Li4CoMn3(PO4)4 (Pm)
functional: r2SCAN+U
mean atomic volume: 11 Å3/atom